Simulation summary

Task: estimate the r²SCAN result for Ba5Si8O21 [C2/c].
Answer: mean atoms-in-molecules (AIM) charge on Ba 1.68 e, mean atoms-in-molecules (AIM) charge on Si 3.32 e and mean atoms-in-molecules (AIM) charge on O -1.66 e

Task: estimate the r2SCAN+rVV10 result for As11Ba20 [P-1].
Answer: mean atoms-in-molecules (AIM) charge on Ba 1.13 e and mean atoms-in-molecules (AIM) charge on As -2.02 e

Q: What does r2SCAN+U+rVV10 give for Cl6KMnSr [C2/c]?
A: The mean atoms-in-molecules (AIM) charge on K is 0.87 e, the mean atoms-in-molecules (AIM) charge on Sr is 1.64 e, the mean atoms-in-molecules (AIM) charge on Mn is 1.63 e and the mean atoms-in-molecules (AIM) charge on Cl is -0.69 e.

Task: estimate the r²SCAN result for Ge2Mn2Pr [I4/mmm].
Answer: mean atoms-in-molecules (AIM) charge on Pr 1.52 e, mean atoms-in-molecules (AIM) charge on Mn 0.43 e and mean atoms-in-molecules (AIM) charge on Ge -1.19 e

Task: estimate the r²SCAN result for Lu5Si3 [P63/mcm].
Answer: mean atoms-in-molecules (AIM) charge on Lu 1.30 e and mean atoms-in-molecules (AIM) charge on Si -2.17 e

Q: What does r²SCAN give for H6K2RbRh [Fm-3m]?
A: The mean atoms-in-molecules (AIM) charge on Rb is 0.77 e, the mean atoms-in-molecules (AIM) charge on K is 0.82 e, the mean atoms-in-molecules (AIM) charge on Rh is 0.15 e and the mean atoms-in-molecules (AIM) charge on H is -0.43 e.

Task: estimate the r²SCAN result for In2La2Mg15 [R-3m].
Answer: mean atoms-in-molecules (AIM) charge on La 1.15 e, mean atoms-in-molecules (AIM) charge on Mg 0.91 e and mean atoms-in-molecules (AIM) charge on In -1.71 e

Q: What does r²SCAN give for HfPt2Zn2 [Fddd]?
A: The mean atoms-in-molecules (AIM) charge on Hf is 1.88 e, the mean atoms-in-molecules (AIM) charge on Pt is -1.26 e and the mean atoms-in-molecules (AIM) charge on Zn is 0.32 e.

Q: What does r²SCAN give for AcO2SY [P4mm]?
A: The mean atoms-in-molecules (AIM) charge on Y is 2.16 e, the mean atoms-in-molecules (AIM) charge on Ac is 2.20 e, the mean atoms-in-molecules (AIM) charge on O is -1.45 e and the mean atoms-in-molecules (AIM) charge on S is -1.46 e.

Q: What does r2SCAN+rVV10 give for At2Ce2Ge [P-3m1]?
A: The mean atoms-in-molecules (AIM) charge on Ce is 1.57 e, the mean atoms-in-molecules (AIM) charge on Ge is -1.88 e and the mean atoms-in-molecules (AIM) charge on At is -0.64 e.

Task: estimate the r²SCAN result for Hf2BSb [P63/mmc].
Answer: mean atoms-in-molecules (AIM) charge on Hf 1.62 e, mean atoms-in-molecules (AIM) charge on B -2.16 e and mean atoms-in-molecules (AIM) charge on Sb -1.07 e

Q: What does r²SCAN give for Ag2La2Sc [P4/mbm]?
A: The mean atoms-in-molecules (AIM) charge on La is 1.19 e, the mean atoms-in-molecules (AIM) charge on Sc is 0.68 e and the mean atoms-in-molecules (AIM) charge on Ag is -1.53 e.

Task: estimate the r2SCAN+rVV10 result for MoSe16W7 [P-6m2].
Answer: mean atoms-in-molecules (AIM) charge on W 1.17 e, mean atoms-in-molecules (AIM) charge on Mo 1.05 e and mean atoms-in-molecules (AIM) charge on Se -0.58 e

Q: What does r²SCAN give for Hf3MgRu4 [P4/mmm]?
A: The mean atoms-in-molecules (AIM) charge on Mg is 1.57 e, the mean atoms-in-molecules (AIM) charge on Hf is 1.55 e and the mean atoms-in-molecules (AIM) charge on Ru is -1.56 e.

Q: What does r²SCAN give for Sr3Rh2O7 [Ccce]?
A: The mean atoms-in-molecules (AIM) charge on Sr is 1.61 e, the mean atoms-in-molecules (AIM) charge on Rh is 1.60 e and the mean atoms-in-molecules (AIM) charge on O is -1.15 e.

Q: What does r²SCAN give for AgIn3Sr [I4mm]?
A: The mean atoms-in-molecules (AIM) charge on Sr is 1.41 e, the mean atoms-in-molecules (AIM) charge on Ag is -0.75 e and the mean atoms-in-molecules (AIM) charge on In is -0.22 e.

Q: What does r²SCAN give for MgNZr3 [C2/m]?
A: The mean atoms-in-molecules (AIM) charge on Mg is 1.01 e, the mean atoms-in-molecules (AIM) charge on Zr is 0.33 e and the mean atoms-in-molecules (AIM) charge on N is -2.00 e.

Task: estimate the r2SCAN+rVV10 result for C17H10AgF5N4O2 [P-1].
Answer: mean atoms-in-molecules (AIM) charge on Ag 0.66 e, mean atoms-in-molecules (AIM) charge on C 0.41 e, mean atoms-in-molecules (AIM) charge on O -1.25 e, mean atoms-in-molecules (AIM) charge on N -0.72 e, mean atoms-in-molecules (AIM) charge on H 0.11 e and mean atoms-in-molecules (AIM) charge on F -0.67 e

Task: estimate the r2SCAN+rVV10 result for Ga2Na2STe3 [C2].
Answer: mean atoms-in-molecules (AIM) charge on Na 0.85 e, mean atoms-in-molecules (AIM) charge on Ga 0.88 e, mean atoms-in-molecules (AIM) charge on Te -0.79 e and mean atoms-in-molecules (AIM) charge on S -1.09 e

Q: What does r²SCAN give for SrAl2O(BO3)2 [R32]?
A: The mean atoms-in-molecules (AIM) charge on Sr is 1.69 e, the mean atoms-in-molecules (AIM) charge on Al is 2.58 e, the mean atoms-in-molecules (AIM) charge on B is 2.43 e and the mean atoms-in-molecules (AIM) charge on O is -1.67 e.

Task: estimate the r2SCAN+rVV10 result for WMo3Te2Se4S2 [P3m1].
Answer: mean atoms-in-molecules (AIM) charge on W 0.65 e, mean atoms-in-molecules (AIM) charge on Mo 1.16 e, mean atoms-in-molecules (AIM) charge on Te -0.30 e, mean atoms-in-molecules (AIM) charge on Se -0.54 e and mean atoms-in-molecules (AIM) charge on S -0.70 e

Q: What does r2SCAN+rVV10 give for C18H18CuN8O16 [P-1]?
A: The mean atoms-in-molecules (AIM) charge on Cu is 1.30 e, the mean atoms-in-molecules (AIM) charge on C is 0.44 e, the mean atoms-in-molecules (AIM) charge on O is -0.67 e, the mean atoms-in-molecules (AIM) charge on N is -0.06 e and the mean atoms-in-molecules (AIM) charge on H is 0.10 e.

Q: What does r²SCAN give for Al2NiPt9 [P4/mmm]?
A: The mean atoms-in-molecules (AIM) charge on Ni is 0.56 e, the mean atoms-in-molecules (AIM) charge on Pt is -0.55 e and the mean atoms-in-molecules (AIM) charge on Al is 2.19 e.

Q: What does r²SCAN give for Ba2NbO6Yb [Fm-3m]?
A: The mean atoms-in-molecules (AIM) charge on Ba is 1.59 e, the mean atoms-in-molecules (AIM) charge on Yb is 2.13 e, the mean atoms-in-molecules (AIM) charge on Nb is 2.86 e and the mean atoms-in-molecules (AIM) charge on O is -1.36 e.

Q: What does r²SCAN give for Ag2F6Zr [C2/c]?
A: The mean atoms-in-molecules (AIM) charge on Ag is 0.82 e, the mean atoms-in-molecules (AIM) charge on Zr is 2.88 e and the mean atoms-in-molecules (AIM) charge on F is -0.75 e.

Q: What does r²SCAN give for LaRu2SiAs [I4mm]?
A: The mean atoms-in-molecules (AIM) charge on La is 1.59 e, the mean atoms-in-molecules (AIM) charge on Ru is -0.69 e, the mean atoms-in-molecules (AIM) charge on Si is 0.36 e and the mean atoms-in-molecules (AIM) charge on As is -0.56 e.

Task: estimate the r²SCAN result for BaGa6Y2 [P6/mmm].
Answer: mean atoms-in-molecules (AIM) charge on Ba 1.16 e, mean atoms-in-molecules (AIM) charge on Y 1.67 e and mean atoms-in-molecules (AIM) charge on Ga -0.75 e

Task: estimate the r²SCAN result for CuPdTi [Pnma].
Answer: mean atoms-in-molecules (AIM) charge on Ti 1.50 e, mean atoms-in-molecules (AIM) charge on Pd -1.03 e and mean atoms-in-molecules (AIM) charge on Cu -0.47 e

Task: estimate the r²SCAN result for Ru2UZn20 [Fd-3m].
Answer: mean atoms-in-molecules (AIM) charge on U 1.25 e, mean atoms-in-molecules (AIM) charge on Ru -0.82 e and mean atoms-in-molecules (AIM) charge on Zn 0.02 e

Q: What does r²SCAN give for La21Cr8Sn7C12 [R3m]?
A: The mean atoms-in-molecules (AIM) charge on La is 1.43 e, the mean atoms-in-molecules (AIM) charge on Cr is 0.65 e, the mean atoms-in-molecules (AIM) charge on Sn is -2.01 e and the mean atoms-in-molecules (AIM) charge on C is -1.77 e.

Q: What does r²SCAN give for Cr3KTe3 [P63/m]?
A: The mean atoms-in-molecules (AIM) charge on K is 0.82 e, the mean atoms-in-molecules (AIM) charge on Cr is 0.68 e and the mean atoms-in-molecules (AIM) charge on Te is -0.95 e.

Task: estimate the r2SCAN+rVV10 result for MgRb2Se4Sn [I-42m].
Answer: mean atoms-in-molecules (AIM) charge on Rb 0.80 e, mean atoms-in-molecules (AIM) charge on Mg 1.64 e, mean atoms-in-molecules (AIM) charge on Sn 1.26 e and mean atoms-in-molecules (AIM) charge on Se -1.12 e